Ga4BaSb2O12 [I4/m], 600 K; DFT-r2SCAN; phonon thermal conductivity 3.0 W/(m·K); lattice thermal conductivity without isotope scattering 3.0 W/(m·K); lattice contribution to the thermal conductivity with 100 nm grains 2.5 W/(m·K); lattice thermal diffusivity 0.96 mm²/s; isochoric heat capacity per unit volume 3.15 MJ/(m³ K); anharmonic linewidth/frequency (heat-capacity-weighted, %) 3.6
Al6Ge5 [R-3c]; DFT-r2SCAN; mean net atomic charge of Al from Bader analysis 1.68 e; mean net atomic charge of Ge from Bader analysis -2.01 e
ScTi2CN2 [Immm]; the RPA on formation and cohesion (on r2SCAN's orbitals); RPA cohesive energy 6.50 eV atom⁻¹
ZnCd2Cl6 [C2/c]; r2SCAN+rVV10; Vzz(Cd) 8.08 ×10²¹ V/m²; asymmetry parameter of the electric field gradient at Cd 0.97; Vzz(Zn) 5.14 ×10²¹ V/m²; asymmetry parameter of the electric field gradient at Zn 0.85; absolute value of eQV_zz/h at the zinc nucleus 15.2 MHz; highest zero-field quadrupole resonance frequency of the Zn nuclei 4.11 MHz